First-principles data

At the LDA level, SnCdCl₆ in R3̄ shows a volume of 23.1 Å³ per atom.